Computed values

At the r²SCAN level, cubic Pd3Cu4Ag (Im-3m) shows a volume of the unit cell of 215.0 Å³, a number of atoms in the cell of 16 and a volume per atom of 13.44 Å³.
At the MACE-MPA-0 (machine-learned potential) level, FeCoB2 (P21/m) shows a volume of the unit cell of 62.08 Å³, a number of formula units Z of 2 and a volume per atom of 7.760 Å³.
According to r²SCAN+D3(BJ), NbMo3S2Se6 (P3m1) has a volume of the unit cell of 241.6 Å³ and a number of formula units Z of 1.
According to r²SCAN, rhombohedral LaMg2Ni9 (R-3m) has a volume of the unit cell (hexagonal axes) of 482.4 Å³, a number of atoms in the cell of 36 and a volume per atom of 13.40 Å³.